Simulation summary

When Ba4 P1 Sn1 (P4/mmm) is calculated with DFT (PBEsol), the unit-cell volume is 245.3 Å³ and the number of atoms in the cell is 6.